Within HSE06@PBE, BeTe [F-43m] is found to have a calculated smallest direct gap of 4.438 eV. Experimentally, it has a smallest direct gap of 4.1 eV (zinc blende, 300 K, optical reflection).